First-principles data

Calculations on rhombohedral La8As5S3 (space group R-3m, #166) with r2SCAN-L yield a cell volume V (hexagonal axes, 48 atoms) of 1339 Å³ and a volume per atom of 27.90 Å³. Calculations on Ir2Zn11 (space group I-43m) with revTPSS yield a cell volume V of 716.6 Å³, a number of formula units Z of 4 and a volume per atom of 13.78 Å³. With r²SCAN, we obtain for Fe6CoAl (space group P4/mmm) a cell volume V of 94.08 Å³, a number of atoms in the cell of 8 and a volume per atom of 11.76 Å³. With CHGNet 0.3.0+D3(BJ) (machine-learned potential), we obtain for monoclinic BiSbTe3 (space group C2/m, #12) a cell volume V (Z = 4) of 653.0 Å³. Calculations on tetragonal FeRh4In5 (space group P4/mmm, #123) with MACE-MPA-0 (machine-learned potential) yield a cell volume V of 168.8 Å³ and a number of atoms in the cell of 10. With r2SCAN+D3(BJ), we obtain for TaO2 (space group I41/a) a cell volume V of 1117 Å³ and a number of atoms in the cell of 96. Calculations on orthorhombic Na2PtO2F2 (space group Pbam, #55) with r²SCAN yield a cell volume V (14 atoms) of 167.0 Å³ and a volume per atom of 11.93 Å³. With optB86b-vdW, we obtain for tetragonal TmNi2B2C (space group I4/mmm, #139) a cell volume V of 126.6 Å³ and a number of formula units Z of 2. With r²SCAN, we obtain for IrCdTlH6 (space group P312) a cell volume V (Z = 1) of 117.5 Å³. With GGA-PBEsol, we obtain for rutile PbO2 a cell volume V (Z = 2) of 85.35 Å³. Calculations on rhombohedral Y2Rh3Si (space group R-3m, #166) with optB88-vdW yield a cell volume V (hexagonal axes) of 315.7 Å³ and a number of atoms in the cell of 18. Calculations on VBrF2 (space group P4/mmm) with r2SCAN+U yield a cell volume V of 151.8 Å³, a number of atoms in the cell of 8 and a volume per atom of 18.97 Å³.